OFR2 predicts that tetragonal Mn1 Ni1 (No. 123) has a conventional cell volume (Z = 1) of 22.64 Å³.
DFT-r2SCAN predicts that trigonal Mg5 O6 Zn1 (No. 157) has a conventional cell volume of 141.3 Å³ and a number of formula units Z of 1.
MACE-MPA-0 (machine-learned potential) gives tetragonal uranium diantimonide (No. 129) a conventional cell volume of 161.1 Å³ and a number of atoms in the cell of 6.
r2SCANh predicts that CaZn3S4 (P-43m) has a conventional cell volume of 177.0 Å³ and a number of formula units Z of 1.
SCAN+rVV10 gives half-Heusler lithium zinc arsenide (No. 216) a conventional cell volume (Z = 4) of 202.4 Å³.
DFT-r2SCAN predicts that monoclinic Ag1 Ge1 Sb1 Se3 (No. 9) has a conventional cell volume of 637.4 Å³, a number of atoms in the cell of 24 and a volume per atom of 26.56 Å³.
DFT-r2SCAN predicts that Ca5Au4In (P4/mmm) has a conventional cell volume of 244.4 Å³ and a number of formula units Z of 1.
MACE-MPA-0 (machine-learned potential) predicts that EuTiO3 (I4/mcm) has a conventional cell volume (20 atoms) of 243.7 Å³.
r2SCAN+rVV10 predicts that Cs2K2SI2 (I4/mmm) has a conventional cell volume (14 atoms) of 671.3 Å³.
DFT-r2SCAN predicts that Cs2KYCl6 (Fm-3m) has a conventional cell volume (Z = 4) of 1400 Å³ and a volume per atom of 34.99 Å³.
DFT (LDA) predicts that trigonal B1 In1 N1 P1 (No. 156) has a conventional cell volume of 62.82 Å³ and a number of formula units Z of 1.
PET-OMAD-S (machine-learned potential) predicts that rhombohedral Al4 In1 Sb5 (No. 160) has a conventional cell volume (hexagonal axes) of 904.5 Å³ and a number of formula units Z of 3.
DFT-r2SCAN predicts that MoSn15Ge31Si16N (P1) has a conventional cell volume of 1539 Å³ and a number of formula units Z of 1.
DFT-PBEsol gives tetragonal indium monotelluride (No. 140) a conventional cell volume of 483.5 Å³, a number of atoms in the cell of 16 and a volume per atom of 30.22 Å³.
DFT-r2SCAN gives cubic Cu1 Hf2 Pt1 (No. 225) a conventional cell volume (16 atoms) of 280.6 Å³.
DFT-HSE06 predicts that Sn3C2Ge (Cm) has a conventional cell volume of 233.2 Å³ and a number of formula units Z of 2.
DFT-r2SCAN predicts that rhombohedral barium nitride (No. 167) has a conventional cell volume (hexagonal axes) of 794.4 Å³ and a number of atoms in the cell of 30.
SevenNet-0+D3(BJ) (machine-learned potential) predicts that tetragonal Mn1 Na3 O4 (No. 121) has a conventional cell volume (16 atoms) of 212.2 Å³.
r2SCAN+rVV10 gives tetragonal bismuth telluride chloride (No. 129) a conventional cell volume of 162.5 Å³ and a number of atoms in the cell of 6.
r2SCAN+rVV10 gives monoclinic Cd1 F1 O2 Sb1 (No. 11) a conventional cell volume (Z = 2) of 152.9 Å³.
DFT-PBEsol gives monoclinic Ag1 Au1 In4 Sn4 (No. 5) a conventional cell volume of 488.1 Å³ and a number of formula units Z of 2.
r2SCAN+U gives Cu4CoBr6F (Cm) a conventional cell volume (Z = 2) of 579.4 Å³ and a volume per atom of 24.14 Å³.
DFT-PBEsol predicts that orthorhombic Pb2 S1 Se2 Sn1 (No. 44) has a conventional cell volume (Z = 2) of 319.6 Å³ and a volume per atom of 26.63 Å³.
DFT-PBEsol gives tetragonal Ag2 Cd1 Ge1 Te4 (No. 121) a conventional cell volume of 499.5 Å³ and a number of formula units Z of 2.